Calculated properties

## Ba3Pt8Zn (R3m, no. 160)
DFT (r2SCAN) results
unscreened Drude plasma frequency ħω_p: 3.56 eV
lowest principal unscreened plasma frequency: 3.48 eV
energy of the lowest-lying plasmon: 11.68 eV
solar-weighted absorptance of an optically thick sample: 46 %
fraction of daylight transmitted by a 10-nm-thick film: 22 %
spectral width of the hyperbolic regime: 0.00 eV

## layered perovskite neodymium dititanate
DFT (r2SCAN) results
46 component of the elastic stiffness tensor in Voigt notation: 1.2 GPa

## rhombohedral yttrium oxide fluoride (R-3m, no. 166), C on the O site
hybrid DFT (HSE06) results
remark: further charges may be stable
double acceptor level (-2/-1) above E_v: 4.28 eV
double acceptor level (-2/-1) below E_c: 2.36 eV

## CeFe2Cl8 (C2/m, no. 12)
r2SCAN+U+rVV10 results
occupation n_5d per Ce atom: 1.8
occupation n_4f per Ce atom: 1.0
Ce 4f-band center vs. VBM (occupied states): -1.35 eV
occupation n_3d per Fe atom: 6.1
Fe 3d-band center vs. VBM (occupied states): -4.26 eV
occupation n_3p per Cl atom: 5.4

## Ba2Mn0.25Zn0.75ReO6 (Fm-3m), random alloy
r2SCAN+U results
E_form: -2.52 eV per atom

## MgSc2F8 (C2/m)
DFT (r2SCAN) results
energy offset between the first and second valence bands: 0.09 eV

## Ba3In2O5Cl2 (I4/mmm, no. 139)
evGW0 results
computed E_g: 3.62 eV

## BaPdO3 (P6_3cm, no. 185)
DFT (r2SCAN) results
high-frequency dielectric constant: 5.36
ε_0 − ε_∞: 8.95
refractive index n: 2.31
optical birefringence: 0.721
sub-bandgap reflectance: 0.157
electronic contribution to the polarizability: 10.6 Å³ per formula unit

## BaSr2AlO4F (I4/mcm, no. 140), Y on the Sr site, 1 of 8 replaced
DFT (PBEsol) results
remark: doubtful: the moment doesn't fit the electron count, so bands are partly filled on this k-mesh
computed largest energy gap near the Fermi level: 4.227 eV
computed E_LUMO − E_HOMO: 0.000 eV

## wurtzite aluminium antimonide (P6_3mc, no. 186), Al monovacancy
hybrid DFT (HSE06) results
remark: further charges may be stable
double acceptor level (-2/-1) above E_v: 0.63 eV
double acceptor level (-2/-1) below E_c: 1.01 eV
triple acceptor level (-3/-2) above E_v: 1.02 eV
triple acceptor level (-3/-2) below E_c: 0.62 eV

## germanium, complex formed by substitutional Si and substitutional N
hybrid DFT (HSE06) results
pair binding energy ((N_Ge–Si_Ge)^+1 from N_Ge^+1 + Si_Ge^0, > 0 is attractive): 0.11 eV
pair binding energy ((N_Ge–Si_Ge)^0 from N_Ge^0 + Si_Ge^0, > 0 is attractive): 0.33 eV
pair binding energy ((N_Ge–Si_Ge)^-1 from N_Ge^-1 + Si_Ge^0, > 0 is attractive): 0.40 eV

## chalcopyrite CuInS2 (I-42d), electrons
r2SCAN+SOC results
remark: The undoped crystal's own electrons and holes change the coefficient by 10 μV/K or more up to 10¹⁸ per cm³ at 600 K and up to 10¹⁹ at 900 K, and the second set's often at heavier doping and lower temperature too. Those values hang on the gap, and on giving electrons and holes the same relaxation time. r2SCAN usually makes a gap too narrow. HSE06 gives these bands a gap of 1.19 eV
thermopower at 300 K for a doping level of 1e+18 cm⁻³: -191 μV/K
thermopower at 300 K for a doping level of 1e+19 cm⁻³: -68 μV/K
thermopower at 300 K for a doping level of 1e+20 cm⁻³: -25 μV/K

## CaMgZnF6 (P-31c, no. 163), electrons as charge carriers
r2SCAN+SOC results
peak τ-scaled power factor σS²/τ at 300 K: 3.0 ×10¹⁰ W/(m K² s)
peak τ-scaled power factor σS²/τ at 900 K: 17 ×10¹⁰ W/(m K² s)

## ScHfCu (P4/nmm)
PET-MAD-S 1.6 (machine-learned potential) results
G_Hill: 42.43 GPa
isotropic Young's modulus in the Voigt–Reuss–Hill (VRH) scheme: 108.7 GPa
elastic tensor component C11: 132.7 GPa
elastic tensor component C12: 40.99 GPa
elastic tensor component C13: 67.56 GPa
elastic tensor component C33: 126.6 GPa

## Mg3Al14O24 (Cm, no. 8), antisite Mg on the Al sublattice, site multiplicity 4, Wyckoff letter b, coordinates 0.0, 0.25, 0.38
r2SCAN with HSE06 band edges results
remark: further charges may be stable
zero-phonon line for electron capture in charge state 0: 4.69 eV
reorganization energy for electron capture by the q = 0 defect: 1.35 eV
average phonon energy for electron capture in charge state 0: 77 meV
lower bound on the HR factor for electron capture at charge 0: 17.7
classical CC-diagram barrier to nonradiative electron trapping by a defect of charge 0: 2.06 eV
luminescence peak if a centre of charge 0 captures an electron radiatively: 3.33 eV

## Ca2LaScSe4 (P2/m, no. 10)
r2SCAN+rVV10 results
wavelength of the dip in R(λ): 500 nm
dip reflectance: 10 %

## Mg4Pd2Sn3 (C2/m), 119Sn Mössbauer spectrum
DFT (r2SCAN) results
mean isomer shift δ with respect to CaSnO3 or SnO2: 2.02 mm/s

## SrMgAlSn2 (I-4m2, no. 119), Sb on the Sn site, 1 of 10 replaced
r2SCAN+SOC results
remark: doubtful: it includes the strain energy of another functional's geometry
ΔE_sub: -0.44 eV

## crystalline VC gate electrode on Al2O3
r2SCAN with HSE06 band edges results
remark: a learned potential made the glass; doubtful
hole injection barrier: 3.602 eV

## Eu2PI (R-3m), (10-11) surface, ending in half a plane of I over Eu
r2SCAN+rVV10 results
mean of the two principal surface stresses (tension positive): 0.2 N/m

## BiMgO2F (P2_1/m, no. 11)
DFT (r2SCAN) results
shortest Mg–F bond length: 1.90 angstrom
shortest Mg–O bond length: 2.02 angstrom
shortest Bi–O bond length: 2.09 angstrom

## SrPbGa4O8 (Imm2, no. 44)
DFT (r2SCAN) results
electron effective mass: 1.10 mₑ

## BaMgAu4Zn2 (R-3m, no. 166)
DFT (r2SCAN) results
volume-normalized absorption cross section of a small nanosphere in water (400–700 nm): 17 μm²/μm³
volume-normalized absorption cross section of a small nanosphere in water (700–1350 nm): 2.8 μm²/μm³

## CdAl4As4Se (R3m, no. 160), Co on the Al site, under growth conditions most conducive to the defect, on the 3a site at (0, 0, 0.4)
r2SCAN with HSE06 band edges results
defect formation energy at mid-gap: 1.34 eV

## AgGe5Te6 (C2/m, no. 12)
r2SCAN+rVV10 results
colour parameter L*: 88
a*: 0.00
CIELAB yellow-blue coordinate b*: -3
colour coordinate C* (CIELAB): 3

## ZnSe(110) (F-43m) on AlAs(110) (F-43m)
r2SCAN+rVV10 results
ideal work of separation: 1.53 J/m²
shortest interatomic distance across the interface: 2.40 angstrom
interfacial dipole shift: -0.109 eV

## InOBr (Pmmn)
r2SCAN+rVV10 results
effective mass of electrons along the crystallographic a axis: 0.25 mₑ
electron effective mass along [001]: 0.31 mₑ
m_e* along b: 0.31 mₑ

## PbCdSe2 (Pmc2_1, no. 26)
hybrid DFT (HSE06) results
computed smallest valence-to-conduction band gap at the same k-point: 2.406 eV
direction-averaged hole mass m_h (harmonic mean): 0.571 mₑ

## B1 lead monoselenide, sheared by +6.75% between the [110] and [001] axes
GFN1-xTB (tight binding) results
minimum optical phonon frequency ω_min at the Γ point (imaginary modes negative): -85.70 cm^-1

## Sr2CaAl (P4/mmm, no. 123)
DFT (r2SCAN) results
ρ × λ (worst axis): 24.1 ×10⁻¹⁶ Ω m²

## LaPtAlGe2 (I4mm, no. 107)
DFT (r2SCAN) results
colour parameter L*: 79
a*: 1
CIELAB yellow-blue coordinate b*: 6
colour coordinate C* (CIELAB): 6

## Rb2NaBi (P6_3/mmc, no. 194)
r2SCAN+rVV10 results
energy above hull (E_hull): 0.0 meV per atom
cohesive energy per atom: 1.84 eV per atom
theoretical density: 3.94 g/cm³
SOC-corrected formation energy: -0.499 eV per atom